DFT results

crystal; symmetry; system; method; result
Sc₅Te₆; C2/m, #12; -; r2SCAN+rVV10; "energy above hull (E_hull) 29 meV/atom; energy of cohesion 4.70 eV atom⁻¹; DOS at EF 0.58 per eV per atom; Sommerfeld constant without mass enhancement 15.1 mJ/(mol K²); ρ 5.57 g/cm³; SOC-corrected formation energy -1.405 eV atom⁻¹"
GaNi₂Si; P6₃/mmc, #194; -; PBEsol+DMFT; Sommerfeld coefficient γ 3.344 mJ/(mol K²)
Al₄ZnAg₇; C2/m, #12; -; r2SCAN; "energy above hull (E_hull) 31 meV/atom; energy of cohesion 3.01 eV atom⁻¹; DOS at EF 0.21 per eV per atom; Sommerfeld constant without mass enhancement 6.1 mJ/(mol K²); ρ 7.93 g/cm³"
crystalline Pt₃In₇; -; -; r2SCAN; "volume change relative to the constituent elements -6.64 %; formation energy (E_form) -517.8 kJ/mol; ΔE vs. competing phases 10.2 kJ/mol"
InAgS₂; R3̄m, #166; element: Ag; r2SCAN, harmonic, at constant volume; molar heat capacity at constant volume at 298 K (harmonic, r²SCAN) 94.8 J/(mol K)
Ta2WGe6; C222; -; r2SCAN; "energy above hull (E_hull) 90 meV/atom; energy of cohesion 5.30 eV atom⁻¹; DOS at EF 0.25 per eV per atom; Sommerfeld constant without mass enhancement 5.40 mJ/(mol K²); ρ 11.53 g/cm³; SOC-corrected formation energy -0.050 eV atom⁻¹"
PuCe₃O₇; Cmcm, #63; -; r2SCAN+U; "energy above hull (E_hull) 32 meV/atom; DOS at EF 1.08 per eV per atom; Sommerfeld constant without mass enhancement 27.9 mJ/(mol K²); ρ 7.63 g/cm³; DOS at the Fermi level (SOC included) 1.09 per eV per atom"
α-GaLiO₂; -; -; r2SCAN; "entropy of lattice vibrations at 50 K 1.6 J/(mol K); entropy of lattice vibrations at 100 K 10.4 J/(mol K); entropy of lattice vibrations at 200 K 37.6 J/(mol K); entropy of lattice vibrations at 298 K 64.8 J/(mol K); entropy of lattice vibrations at 600 K 124.4 J/(mol K); entropy of lattice vibrations at 1000 K 173.2 J/(mol K)"
Pt₇Ni₂Ca₃; R3̄m, #166; -; r2SCAN; "energy above hull (E_hull) 23 meV/atom; energy of cohesion 5.38 eV atom⁻¹; DOS at EF 0.47 per eV per atom; Sommerfeld constant without mass enhancement 13.2 mJ/(mol K²); ρ 12.64 g/cm³; SOC-corrected formation energy -0.752 eV atom⁻¹"
SnTi₄Sb; I4mm, #107; -; r2SCAN; "energy above hull (E_hull) 21 meV/atom; energy of cohesion 4.54 eV atom⁻¹; DOS at EF 0.53 per eV per atom; Sommerfeld constant without mass enhancement 7.50 mJ/(mol K²); ρ 6.28 g/cm³; SOC-corrected formation energy -0.445 eV atom⁻¹"
TlAg3MnSe4; P-43m; -; r2SCAN+rVV10; "energy above hull (E_hull) 126 meV/atom; energy of cohesion 3.15 eV atom⁻¹; DOS at EF 0.42 per eV per atom; Sommerfeld constant without mass enhancement 9.00 mJ/(mol K²); ρ 6.14 g/cm³; SOC-corrected formation energy -0.231 eV atom⁻¹"
ordered Ge₀.₁₂₅Si₀.₈₇₅; R3, #146; -; PBEsol; "frequency of the lowest Γ-point optical mode (negative values denote imaginary frequencies) 117.7 cm-1; mean linear thermal expansivity at 300 K -0.068 ppm/K; macroscopic Grüneisen parameter at 300 K -0.009; isobaric heat capacity Cp at T = 300 K 21.05 J/(mol K); S_298.15 23.85 J/(mol K)"